DFT results

Calculations on cubic ZnFe<sub>2</sub>O<sub>4</sub>(111) deposited on hexagonal AlN(10-10) with r2SCAN+rVV10 with HSE06 band edges yield an E<sub>v</sub>(film) - E<sub>v</sub>(substrate) of -0.329 eV and an E<sub>c</sub>(film) - E<sub>c</sub>(substrate) of -3.09 eV. With r2SCAN+rVV10 with HSE06 band edges, we obtain for wurtz-stannite Cu<sub>2</sub>CdSiS<sub>4</sub>(010) deposited on chalcopyrite-type CuPN<sub>2</sub>(110) an E<sub>v</sub>(film) - E<sub>v</sub>(substrate) of 0.0570 eV and an E<sub>c</sub>(film) - E<sub>c</sub>(substrate) of -0.874 eV.